HgZn4S2Te3 [Cm], (010) surface, 6.2 Å film
functional: DFT-PBEsol
γ_surf: 0.31 J m⁻²

NaCa4AgSn2 [#166]
functional: DFT-r2SCAN
shortest Ca–Ag bond length: 3.09 angstrom
shortest Ca–Sn bond length: 3.20 angstrom
shortest Na–Ca bond length: 3.40 angstrom